Simulation summary

| Compound | Space group | Theory | Density of states at the Fermi energy [per eV per atom] |
|---|---|---|---|
| Nb3Ge2 | P4/mbm, No. 127 | DFT-r2SCAN | 0.61 |
| Ba3LaAg4 | P4/mmm, No. 123 | DFT-r2SCAN | 0.96 |
| Mg3PdCu2 | P4/mmm | DFT-r2SCAN | 0.32 |
| YAu6In2 | C2/m, No. 12 | DFT-r2SCAN | 0.33 |
| Sr2PdRhO6 | C2/m, No. 12 | DFT-r2SCAN | 0.19 |
| HfVCr | Imma, No. 74 | DFT-r2SCAN | 1.44 |
| Ce2MnN3 | Immm, No. 71 | DFT-r2SCAN | 0.70 |
| Hf8NiIr3 | C222 | DFT-r2SCAN | 0.93 |
| Sc8Ni2In | C2/m, No. 12 | DFT-r2SCAN | 0.84 |
| HfNiGa4 | Cmcm, No. 63 | DFT-r2SCAN | 0.32 |
| YbGa4Ge2 | I4cm, No. 108 | DFT-r2SCAN | 0.39 |
| Ba2Pd2SbAs | P-6m2, No. 187 | r2SCAN+rVV10 | 0.68 |
| YAu8Al2 | C2/m, No. 12 | DFT-r2SCAN | 0.27 |
| Sc2PtAu | Amm2, No. 38 | DFT-r2SCAN | 0.58 |
| Ca6Pd5Cu | Immm, No. 71 | DFT-r2SCAN | 0.26 |
| CaCu2BS4 | I-42m | DFT-r2SCAN | 0.48 |
| Ni6SbSe2 | I4mm, No. 107 | DFT-r2SCAN | 0.60 |
| YAuSi | Immm | DFT-r2SCAN | 0.37 |
| La2PdAl3 | P6_3/mmc, No. 194 | DFT-r2SCAN | 0.57 |
| La3Ni2Au4 | C2/m, No. 12 | DFT-r2SCAN | 0.72 |
| SrPd4Al6 | P-6m2, No. 187 | DFT-r2SCAN | 0.29 |
| HfTeS | P3m1 | r2SCAN+rVV10 | 0.036 |
| Yb (ytterbium) | Im-3m, No. 229 | DFT-r2SCAN | 0.96 |
| ScZr4Cu | P4/mmm, No. 123 | DFT-r2SCAN | 0.99 |